DFT results

Cs2PtSb2 (Cmmm)
functional: DFT (r2SCAN)
cell volume V: 392.9 Å³
number of formula units Z: 2

NiPd6Hg5 (P4/mmm, #123)
functional: DFT (r2SCAN)
unit cell volume: 201.0 Å³
number of formula units Z: 1